{"formula": "BaSm₅Al₃Si₉ON₂₀", "sg": "P1, #1", "xc": "DFT-HSE06", "remark": "4f moments left out", "total spin moment [μB per formula unit]": 0.00}
{"formula": "iron vanadate-II", "xc": "DFT-r2SCAN", "remark": "not the ground state", "total spin moment [μB per formula unit]": 5.00}
{"formula": "CoTi₂WN₅", "sg": "Cm, #8", "xc": "DFT-HSE06", "remark": "the magnetic order is undecided", "magnetic moment [μB per formula unit]": 0.00}
{"formula": "SFMO", "sg": "C2/m, #12", "xc": "r2SCAN+U", "magnetic moment per formula unit [μB]": 4.0}
{"formula": "MnNiGa", "sg": "I4mm", "xc": "DFT-r2SCAN", "net moment [μB per formula unit]": 4.34}
{"formula": "CoHgC₄N₄Se₃S", "sg": "P1, #1", "xc": "DFT-PBEsol", "remark": "another spin order may be lower", "net moment [μB/formula unit]": 3.00}
{"formula": "Ca₄IrO₆", "sg": "R3̄c, #167", "xc": "DFT-r2SCAN", "net magnetic moment [μB/formula unit]": 1.00}
{"formula": "Co₉Ge₂Si", "sg": "Immm, #71", "xc": "DFT-r2SCAN", "net magnetic moment per formula unit [μB]": 13.66}
{"formula": "Cs3AlO3", "sg": "P21/c", "xc": "DFT-r2SCAN", "total spin moment [μB per formula unit]": 0.00}
{"formula": "Tl2ReNCl4", "sg": "P4mm", "xc": "DFT-r2SCAN", "net magnetic moment [μB/formula unit]": 0.00}
{"formula": "NbV₃O₆", "sg": "R3, #146", "xc": "r2SCAN+U", "total spin moment [μB/formula unit]": 2.0}
{"formula": "yttrium tungstate", "sg": "C2/c, #15", "xc": "DFT-r2SCAN", "net magnetic moment [μB per formula unit]": 0.00}
{"formula": "ZnInAsTe", "sg": "Pmn21", "xc": "r2SCAN+rVV10", "net magnetic moment [μB per formula unit]": 0.00}
{"formula": "LuMoO₃", "sg": "P1̄, #2", "xc": "r2SCAN+rVV10", "total magnetic moment per formula unit [μB]": 0.00}
{"formula": "1T-hafnium diselenide", "xc": "vdW-DF3-opt2", "total magnetic moment per formula unit [μB]": 0.00}
{"formula": "ScGaHfO5", "sg": "P-1", "xc": "DFT-r2SCAN", "magnetic moment [μB per formula unit]": 0.00}